Calculated properties

r2SCAN+rVV10 run on Ta₃BN in No. 63 finished: unit-cell volume (20 atoms) = 249.0 Å³
DFT (r2SCAN) run on MoCrReB₆ in No. 156 finished: unit-cell volume (9 atoms) = 77.94 Å³
DFT (PBEsol) run on MgCrFe₂B₄ in No. 47 finished: unit-cell volume (8 atoms) = 71.12 Å³, volume per atom = 8.890 Å³
DFT (r2SCAN) run on CaVO(AsO₄) in No. 4 finished: unit-cell volume = 394.2 Å³, number of formula units Z = 4